Calculated properties

With LDA, we obtain for Zn24S23 (#6) a unit cell volume (47 atoms) of 870.0 Å³ and a volume per atom of 18.51 Å³.

With LDA, we obtain for PtNiSe4 (C2/m) a unit-cell volume (Z = 2) of 217.7 Å³ and a volume per atom of 18.14 Å³.